We ran HSE06 on Sn6P2Se3S [C2/m, #12] and found that its theoretical bandgap is 0.00 eV.
When a Nb5Si3/3C-SiC (110) stack is calculated with r2SCAN, the specific interfacial energy is 2.51 J/m2.